| formula | space group | system | theory | result |
|---|---|---|---|---|
| Ca₂Zn₂As₃ | #12 | T = 300 K | DFT (r2SCAN) | median heat-carrier speed in the most thermally conductive direction 1.7 km/s; median phonon lifetime (heat-carrying modes, κ_max direction) 6.0 ps |
| Ca₂ZnO₃ | #36 | T = 300 K | DFT (r2SCAN) | median heat-carrier speed in the most thermally conductive direction 3.0 km/s; median phonon lifetime (heat-carrying modes, κ_max direction) 11 ps |
| KLuO₂ | #166 | T = 600 K | DFT (r2SCAN) | median heat-carrier speed in the most thermally conductive direction 2.3 km/s; median phonon lifetime (heat-carrying modes, κ_max direction) 3.9 ps |
| Na₂PtC₂ | #164 | T = 600 K | DFT (r2SCAN) | median heat-carrier speed in the least thermally conductive direction 1.3 km/s; median lifetime of heat-carrying phonons along the direction of lowest thermal conductivity 7.5 ps |
| Pt(NO3)2 | P21/c | at 300 K | r²SCAN+rVV10 | median heat-carrier speed in the most thermally conductive direction 2.0 km/s |
| WMoTe4 | P-6m2 | at 600 K | r²SCAN+rVV10 | median heat-carrier speed in the least thermally conductive direction 1.2 km/s; median lifetime of heat-carrying phonons along the direction of lowest thermal conductivity 65 ps |
| Li₂ZnGeO₄ | #31 | T = 300 K | DFT (r2SCAN) | median heat-carrier speed in the least thermally conductive direction 2.2 km/s; median lifetime of heat-carrying phonons along the direction of lowest thermal conductivity 31 ps |
| ZnPtTeO₆ | #163 | T = 300 K | DFT (r2SCAN) | median heat-carrier speed in the most thermally conductive direction 2.7 km/s; median phonon lifetime (heat-carrying modes, κ_max direction) 15 ps |
| Gd₂Hf₂O₅S₂ | #139 | T = 300 K | DFT (r2SCAN) | median heat-carrier speed in the most thermally conductive direction 2.2 km/s; median phonon lifetime (heat-carrying modes, κ_max direction) 16 ps |
| FeOCl-type ZrNBr | - | T = 600 K | r²SCAN+rVV10 | median heat-carrier speed in the least thermally conductive direction 1.5 km/s; median lifetime of heat-carrying phonons along the direction of lowest thermal conductivity 9.8 ps |
| BaGdCuSe₃ | #63 | T = 300 K | r²SCAN+rVV10 | median heat-carrier speed in the most thermally conductive direction 1.6 km/s; median phonon lifetime (heat-carrying modes, κ_max direction) 11 ps |
| Pb₂CdI₆ | #162 | T = 300 K | r²SCAN+rVV10 | median heat-carrier speed in the least thermally conductive direction 0.78 km/s; median lifetime of heat-carrying phonons along the direction of lowest thermal conductivity 22 ps |
| BaSr₂CaSb₂O | #107 | T = 300 K | r²SCAN+rVV10 | median heat-carrier speed in the most thermally conductive direction 1.7 km/s; median phonon lifetime (heat-carrying modes, κ_max direction) 8.9 ps |
| La₂Cl₅ | #11 | T = 300 K | r²SCAN+rVV10 | median heat-carrier speed in the least thermally conductive direction 1.2 km/s; median lifetime of heat-carrying phonons along the direction of lowest thermal conductivity 16 ps |
| Ba₂NbWN₅ | #36 | T = 300 K | DFT (r2SCAN) | median heat-carrier speed in the most thermally conductive direction 1.8 km/s; median phonon lifetime (heat-carrying modes, κ_max direction) 5.6 ps |
| Cs₃AlGe₂O₇ | #15 | T = 300 K | DFT (r2SCAN) | median heat-carrier speed in the most thermally conductive direction 1.5 km/s; median phonon lifetime (heat-carrying modes, κ_max direction) 3.2 ps |